DFT results

We ran DFT-r2SCAN on Rh4SiAs3 (space group Pm, #6) and found that its interband ε2 (0.5 eV) is 33, its interband ε2 (0.75 eV) is 22, its interband ε2 (1 eV) is 16, its interband ε2 (1.25 eV) is 17, its interband ε2 (1.5 eV) is 18 and its interband ε2 (2 eV) is 21.
We ran DFT-r2SCAN on ZnIrLa3 (space group Fmmm, #69) and found that its energy of formation is -0.5 eV/atom.
We ran r²SCAN+rVV10 on PdTaTe4 (space group Cm, #8) ((100)-plane biaxial strain: +0.5%) and found that its density of states within about 0.2 eV of the Fermi level is 0.532 states/eV per atom, its energy relative to the unstrained cell is 0.369 meV/atom and its mean in-plane stress, positive in tension is 0.470 GPa.
We ran HSE06 + SOC on Si0.875Sn0.125/Ge on Ge(110) and found that its electron barrier from the first layer into the second is 0.307 eV, its hole barrier from the first layer into the second is -0.408 eV, its theoretical first layer's gap is 0.817 eV and its theoretical second layer's gap is 0.716 eV.
We ran DFT-PBEsol on Ta2Se3 (space group P21/m) (-1% biaxial strain in the (010) plane) and found that its volume is 19 Å³/atom.
We ran DFT-r2SCAN on Ag3Zn2Ga2 (space group C2/m) and found that its width of hyperbolic range is 0.00 eV and its mean interband ε2 from 800 to 2500 nm is 49.
When C6H16Ag2Br4N2 (space group P21/c, #14) is calculated with r²SCAN+rVV10, the bulk over shear modulus is 2.46, the longitudinal sound speed is 2.92 km/s, the transverse sound speed is 1.50 km/s, the mean sound speed is 1.68 km/s, the Debye temperature is 221 K and the minimum lattice thermal conductivity is 0.64 W/(m K).
When C15H18O2S (space group P21, #4) is calculated with DFT-r2SCAN, the r2SCAN gap without the coupling is 3.48 eV.
When TaAlEuO5 (space group C2/c, #15) is calculated with DFT-r2SCAN, the energy above hull is 11 meV/atom, the cohesive energy is 6.79 eV/atom, the density is 6.92 g/cm³ and the formation energy with spin-orbit coupling is -3.296 eV/atom.
When InPt2Ho (space group P63/mmc, #194) is calculated with DFT-r2SCAN, the electrons per atom (filled shells, Ho 5d) is 2.0, the band centre from the Fermi level (filled shells, Ho 5d) is -2.96 eV, the electrons per atom (filled shells, Pt 5d) is 9.0, the band centre from the Fermi level (filled shells, Pt 5d) is -3.30 eV, the electrons per atom (filled shells, In 5s) is 1.2 and the band centre from the Fermi level (filled shells, In 5s) is -6.33 eV.
When Ag5Mg5La2 (space group Pmmm, #47) is calculated with DFT-r2SCAN, the elastic constant (C44) is 25.2 GPa, the elastic constant (C55) is 31.5 GPa and the elastic constant (C66) is 27.5 GPa.
We ran r²SCAN+rVV10 on LaCa3Se4 (space group I4/mmm, #139) and found that its energy of formation is -2.3 eV/atom.
When In3Te4Br (space group Cm, #8) is calculated with DFT-HSE06, the theoretical least direct gap is 1.27 eV.
When CsHSO4 (space group P21/c) is calculated with DFT-r2SCAN, the bulk modulus is 18 GPa.
We ran HSE06 + SOC on the junction between InP and In0.3125Al0.6875As0.875P0.125 on InP(001) and found that its electron barrier from the first layer into the second is 0.519 eV, its hole barrier from the first layer into the second is -0.140 eV, its theoretical first layer's gap is 1.384 eV and its theoretical second layer's gap is 1.763 eV.
When ordered Mg0.2Hg0.8S0.2Te0.8 (space group I-4m2, #119) is calculated with DFT-r2SCAN, the elastic constant C44 is 15.93 GPa, the Poisson's ratio (Hill average) is 0.363, the longitudinal speed of sound in a polycrystal is 2.942 km/s, the transverse speed of sound in a polycrystal is 1.363 km/s and the elastic Debye temperature is 142.3 K.